formula	symmetry	method	phonon thermal conductivity κph at room temperature in the best heat-conducting direction, calculated with HSE06 [W/m-K]
Al3Ga3SrBa3O12Te	P1	HSE06	1.37